Calculated properties

Calculations on Cu3InTiTe4 (space group P21/m) with r2SCAN+rVV10 shifted to the HSE06 gap yield a static refractive index n(0) of 3.44, a high-frequency dielectric constant ε∞ of 11.8, a refractive index at 589 nm of 4.77, a birefringence Δn at long wavelengths of 0.275, a birefringence at a wavelength of 589 nm of 1.005 and a direct absorption edge (α = 1 μm⁻¹) of 1.54 eV.
With r2SCAN shifted to the HSE06 gap, we obtain for Na2Mg5(PO4)4 (space group P-1) a static refractive index n(0) of 1.57, a high-frequency dielectric constant ε∞ of 2.47, a refractive index at 589 nm of 1.58, a birefringence Δn at long wavelengths of 0.007, a birefringence at a wavelength of 589 nm of 0.007 and an Abbe number of 86.
With r2SCAN shifted to the HSE06 gap, we obtain for La2MgRhO6 (space group P2_1/c) a static refractive index n(0) of 2.64, a high-frequency dielectric constant ε∞ of 6.96, a birefringence Δn at long wavelengths of 0.264, a birefringence at a wavelength of 589 nm of 0.569 and a direct absorption edge (α = 1 μm⁻¹) of 1.57 eV.
With r2SCAN+U+rVV10 shifted to the HSE06 gap, we obtain for Tl2PbMnCl6 (space group P-1) a static refractive index n(0) of 2.01, a high-frequency dielectric constant ε∞ of 4.03, a refractive index at 589 nm of 2.07, a birefringence Δn at long wavelengths of 0.040, a birefringence at a wavelength of 589 nm of 0.044 and an Abbe number of 22.
With r2SCAN shifted to the HSE06 gap, we obtain for Cs2Be3Se4 (space group Ibam) a static refractive index n(0) of 2.16, a high-frequency dielectric constant ε∞ of 4.66, a refractive index at 589 nm of 2.23, a birefringence Δn at long wavelengths of 0.043, a birefringence at a wavelength of 589 nm of 0.048 and an Abbe number of 22.
With r2SCAN+U shifted to the HSE06 gap, we obtain for Dy2Co(SO4)2(TeO3)2 (space group P-1) a static refractive index n(0) of 1.82, a high-frequency dielectric constant ε∞ of 3.30, a refractive index at 589 nm of 1.84, a birefringence Δn at long wavelengths of 0.084, a birefringence at a wavelength of 589 nm of 0.092 and an Abbe number of 44.
With r2SCAN shifted to the HSE06 gap, we obtain for caesium gadolinium sulfate (space group P-3) a static refractive index n(0) of 1.52, a high-frequency dielectric constant ε∞ of 2.31, a refractive index at 589 nm of 1.53, a birefringence Δn at long wavelengths of 0.013, a birefringence at a wavelength of 589 nm of 0.013 and an Abbe number of 88.
With r2SCAN shifted to the HSE06 gap, we obtain for TmCuB5O10 (space group Ibam) a static refractive index n(0) of 1.66, a high-frequency dielectric constant ε∞ of 2.77, a refractive index at 589 nm of 1.68, a birefringence Δn at long wavelengths of 0.109, a birefringence at a wavelength of 589 nm of 0.116 and an Abbe number of 71.